According to DFT-PBEsol, IrCu in P-6m2, no. 187 (remark: doubtful) has a mean Fermi speed of 3.004 10⁵ m/s.